Simulation summary

r2SCAN+rVV10 gives Ca2Bi2Se5 (P-3m1) a bulk modulus of 38 GPa.

r²SCAN gives IrLaO5 (P-1) a mean Bader basin volume (La) of 18.5 Å³, a mean Bader basin volume (Ir) of 10.4 Å³ and a mean Bader basin volume (O) of 14.9 Å³.

r²SCAN predicts that HgPb2Se5Zn2 (R3m) has a volume of 30 Å³/atom.

r2SCAN+rVV10 with HSE06 band edges predicts that a film of SiGe(110) on cubic ZnS(110) (remark: not checked against measurements) has a valence offset (film less substrate) of 2.25 eV.

HSE06 + SOC predicts that n-type carriers in CFLaN2 (Cmcm) has a Seebeck coefficient at 900 K (doping 1e+18 per cm³) of -604 μV/K, a Seebeck coefficient at 900 K (doping 1e+19 per cm³) of -407 μV/K, a Seebeck coefficient at 900 K (doping 1e+20 per cm³) of -217 μV/K and a Seebeck coefficient at 900 K (doping 1e+21 per cm³) of -73 μV/K.

r2SCAN+rVV10 predicts that C14H19NO (Pc) has an elastic constant (C46) of -1.2 GPa.

r²SCAN predicts that Ti2CN (P4/mmm) has a percent change of axes for 1 percent of volume (a) of 0.33 and a percent change of axes for 1 percent of volume (c) of 0.34.

r2SCAN-L gives AuNiO2 (P6_3/mmc) (on the lattice of AuRhO2) a computed band gap of 0.0 eV.

r2SCAN+rVV10 predicts that LaMg3(111) with a CoPt(101) overlayer has a work of separation of 3.15 J/m², a shortest distance across of 2.56 Å and a contact potential of 1.41 eV.

PET-OMat-S (machine-learned potential) gives Cr3V2 (I4/mmm) (remark: without LO-TO splitting) a top optical phonon of 323 cm-1.

GGA-PBEsol predicts that a (11-20)-oriented film of GeHgS (about 9 Å thick, with Sn for the outermost Ge) has a mean distance to the nearest neighbour of 2.526 Å, a height between the outermost atoms of 7.718 Å and a distance from a replaced site to the nearest atom of the rest of the film of 2.513 Å.

DFT-LDA gives AgAlCu2 (P2/m) (on the lattice of NiAgCu2) a computed band gap of 0.0 eV.

r2SCAN+rVV10 predicts that GdKTe2 (R-3m) has an electrons per atom (filled shells, K 3p) of 6.0, a band centre from the valence band top (filled shells, K 3p) of -13.69 eV, an electrons per atom (filled shells, Gd 5d) of 1.8, an electrons per atom (filled shells, Gd 4f) of 7.1, a band centre from the valence band top (filled shells, Gd 4f) of -5.09 eV and an electrons per atom (filled shells, Te 5s) of 1.7.

r²SCAN predicts that CuIn4Ti5 (P4/mmm) has an energy above hull of 27 meV/atom, a cohesive energy of 3.91 eV/atom and a density of 6.99 g/cm³.

r2SCAN+U predicts that barium nickel vanadate(01-12) (R-3) (top layer O, then Ni, from the bulk band edges) has a surface ionization energy of 6.8 eV.

r2SCAN+rVV10 predicts that PtSbSr (P-6m2) has a field gradient Vzz (Sr) of -1.94 ×10²¹ V/m², a field gradient's asymmetry (Sr) of 0.00, a quadrupole coupling size (Sr) of 14.3 MHz, a highest NQR line (Sr) of 2.38 MHz, a field gradient Vzz (Sb) of -4.89 ×10²¹ V/m² and a field gradient's asymmetry (Sb) of 0.00.

r²SCAN predicts that TaTi2Zr (P4/mmm) has a states at Fermi level with spin-orbit coupling of 0.94 per eV per atom and a cohesive energy with spin-orbit coupling of 5.55 eV/atom.

HSE predicts that wurtzite zinc sulfide(21-30) (P6_3mc) (top layer ZnS, then ZnS, from the bulk band edges) has a surface electron affinity of 3.3 eV. In experiments on ZnS (phase not stated), the surface electron affinity is 3.9 eV (300 K).

r²SCAN gives CuRh9Ti2 (P4/mmm) a reflectance (450 nm) of 67 %, a reflectance (550 nm) of 67 %, a reflectance (633 nm) of 70 % and a reflectance (650 nm) of 71 %.

r²SCAN predicts that AsF6HK2 (P1) has an energy above hull of 29 meV/atom, a cohesive energy of 3.70 eV/atom and a density of 2.59 g/cm³.

r²SCAN gives Y5ZrIr6 (Immm) a field gradient Vzz (Zr) of -2.27 ×10²¹ V/m², a field gradient's asymmetry (Zr) of 0.18, a quadrupole coupling size (Zr) of 9.64 MHz and a highest NQR line (Zr) of 2.87 MHz.

r²SCAN gives a random solid solution of Cu3Sb0.875As0.125S4 (I-42m) (remark: The semilocal gap was 0.15 eV narrower at other k-points than at the end members' valleys, so the gap is too wide by about that) an energy of formation of -0.3 eV/atom.

r²SCAN predicts that BaC2N2TaZr2 (R-3m) has a shear modulus of 138 GPa and a Young's modulus of 337 GPa.

r²SCAN predicts that H5RbSi (Ima2) has a nearest neighbours (Si–H) of 1.54 Å and a nearest neighbours (Rb–H) of 2.74 Å.

r²SCAN gives AgPd2Sn4(10-11) (R-3m) (7.5 Å film) a mean distance to the nearest neighbour of 2.688 Å, a distance between the film's outermost nuclei of 5.657 Å and a shortest distance between two atoms of 2.625 Å.

r²SCAN predicts that La5SnZn2 (I4/mcm) has a net moment of 0.1 μB/atom.

r2SCAN+rVV10 predicts that C16H10Br2F4N6O2 (P-1) has a field gradient Vzz (O) of -13.7 ×10²¹ V/m², a field gradient's asymmetry (O) of 0.47, a quadrupole coupling size (O) of 8.50 MHz, a highest NQR line (O) of 2.45 MHz, a field gradient Vzz (Br) of 85.5 ×10²¹ V/m² and a field gradient's asymmetry (Br) of 0.10.

r2SCANh predicts that CInZr2 MAX phase has an isotropic shear modulus of 91.5 GPa, an isotropic Young's modulus of 222 GPa, an isotropic Poisson's ratio of 0.215, an elastic constant C11 of 272 GPa, an elastic constant C12 of 68.6 GPa and an elastic constant C13 of 62.7 GPa.

r²SCAN gives Cu8ZnIn3 (R3m) a nearest neighbours (Cu–Cu) of 2.45 Å, a nearest neighbours (Cu–In) of 2.81 Å and a nearest neighbours (Cu–Zn) of 2.82 Å.

r2SCAN+U+rVV10 shifted to the HSE06 gap gives I4MoOTl (C2) a refractive index at long wavelengths of 2.73, an electronic permittivity of 7.47, a refractive index at 589 nm of 3.11, a birefringence at long wavelengths of 0.249, a birefringence at 589 nm of 0.453 and an onset of direct absorption at 1 per μm of 1.30 eV.

r²SCAN gives barium zincate (Cmcm) (at 600 K) a frequency below which heat is carried in 100 nm grains (50%) of 68 cm-1 and a frequency below which heat is carried in 100 nm grains (90%) of 267 cm-1.

r²SCAN predicts that Li2B24C (P-4n2) has a resistivity times mean free path along worst axis of 49.4 ×10⁻¹⁶ Ω m².